orthorhombic NbSi (Cmcm), tin dissolved at low concentration by r2SCAN meta-GGA -> dissolution energy of tin 1.99 eV, Sn dissolution enthalpy under solute-saturated conditions 1.99 eV, Sn solute misfit volume ΔV 10.9 Å3